{"compound": "Mn9Mo2Hf", "space_group": "Cm", "method": "r²SCAN", "C11 [GPa]": 223, "C12 [GPa]": 26.8, "C13 [GPa]": 50.3, "C22 [GPa]": 184, "C23 [GPa]": 17.1, "C33 [GPa]": 222}
{"compound": "InAu6Ag2", "space_group": "C2/m", "method": "r²SCAN", "C46 [GPa]": -4.1}
{"compound": "Sr2Pb3O8", "space_group": "C2/m", "method": "r²SCAN", "C11 [GPa]": 134, "C12 [GPa]": 52.2, "C13 [GPa]": 65.8, "C22 [GPa]": 165, "C23 [GPa]": 89.9, "C33 [GPa]": 146}
{"compound": "InPt3Sc4", "space_group": "P4/mmm", "method": "r²SCAN", "C11 [GPa]": 192, "C12 [GPa]": 82.1, "C13 [GPa]": 110, "C33 [GPa]": 149, "C44 [GPa]": 59.7, "C66 [GPa]": 30.9}